{"compound": "Co3Pd2Fe3", "space_group": "P3m1", "method": "MACE-MPA-0 (machine-learned potential)", "unit cell volume [Å³]": 101.9, "number of atoms in the cell": 8, "volume per atom [Å³]": 12.74}
{"compound": "Au8Ag", "space_group": "I4/mmm", "method": "r2SCAN", "unit-cell volume (Z = 2) [Å³]": 318.1}
{"compound": "AuHg2AlSe4", "space_group": "I-42m", "method": "PBEsol", "volume of the conventional unit cell [Å³]": 421.8, "number of formula units Z": 2}
{"compound": "VSnS3Se", "space_group": "Ima2", "method": "PET-OMat-S (machine-learned potential)", "volume of the conventional unit cell [Å³]": 555.9, "number of atoms in the cell": 24}
{"compound": "Pt2Cu", "space_group": "I4/mcm", "method": "EAM (force field)", "conventional cell volume [Å³]": 164.3, "number of formula units Z": 4}
{"compound": "Hf4TiSi5", "space_group": "Immm", "method": "r2SCAN", "unit cell volume [Å³]": 371.3, "number of atoms in the cell": 20}
{"compound": "YCo3B2", "space_group": "P6/mmm", "method": "PBEsol", "cell volume (Z = 1) [Å³]": 63.09, "volume per atom [Å³]": 10.51}
{"compound": "SrHf7", "space_group": "Pmm2", "method": "PBE", "unit cell volume [Å³]": 193.7, "number of atoms in the cell": 8}
{"compound": "AgNiTe2", "space_group": "R-3m", "method": "r2SCAN", "unit cell volume (hexagonal axes, Z = 3) [Å³]": 261.7}
{"compound": "TiAl", "space_group": "Cmmm", "method": "r2SCAN", "unit cell volume [Å³]": 64.24, "number of formula units Z": 2}
{"compound": "NpAsTe", "space_group": "P4/nmm", "method": "CHGNet 0.3.0 (machine-learned potential)", "cell volume [Å³]": 148.5, "number of formula units Z": 2}
{"compound": "NiIr", "space_group": "Imma", "method": "PBE", "unit cell volume [Å³]": 206.3, "number of formula units Z": 8}
{"compound": "Al2VBO6", "space_group": "Pnma", "method": "r²SCAN+U", "unit-cell volume (Z = 4) [Å³]": 348.8, "volume per atom [Å³]": 8.720}
{"compound": "VCoSi", "space_group": "F-43m", "method": "PET-OMat-S (machine-learned potential)", "cell volume [Å³]": 159.3, "number of formula units Z": 4}
{"compound": "RbHgInBr6", "space_group": "P312", "method": "r2SCAN", "unit cell volume [Å³]": 336.7, "number of formula units Z": 1}
{"compound": "MnRu5Al4", "space_group": "P4/mmm", "method": "PBEsol", "cell volume (10 atoms) [Å³]": 130.7, "volume per atom [Å³]": 13.07}
{"compound": "rutile WO2", "space_group": "P42/mnm", "method": "PBE", "volume of the unit cell [Å³]": 67.78, "number of formula units Z": 2}
{"compound": "Sr2Si3", "space_group": "Cmcm", "method": "PBEsol", "unit-cell volume (Z = 4) [Å³]": 478.9}
{"compound": "VMo3", "space_group": "Immm", "method": "r2SCAN", "cell volume V (Z = 2) [Å³]": 120.0, "volume per atom [Å³]": 15.00}
{"compound": "HfPdSi", "space_group": "Pnma", "method": "LDA", "unit cell volume (Z = 4) [Å³]": 185.1}
{"compound": "HfSiAs", "space_group": "P4/nmm", "method": "r2SCAN", "unit cell volume [Å³]": 106.0, "number of formula units Z": 2}
{"compound": "ZnGa2HfS6", "space_group": "C2", "method": "r²SCAN+rVV10", "volume of the unit cell [Å³]": 863.2, "number of atoms in the cell": 40}
{"compound": "HgTe", "space_group": "P3221", "method": "HSE06", "cell volume [Å³]": 200.3, "number of formula units Z": 3}
{"compound": "Ni2Ge", "space_group": "P4/nmm", "method": "PBEsol", "unit cell volume (Z = 2) [Å³]": 71.89}